Within r²SCAN, monoclinic Cd₄Hg₂Se₂TeS₃ (C2) is found to have an average volume per atom of 28.2 Å3/atom.
Na2TaNbTe4 (P-6m2) was studied in r²SCAN + spin-orbit coupling, where its band gap Eg including spin-orbit coupling (r2SCAN) equals 0.38 eV.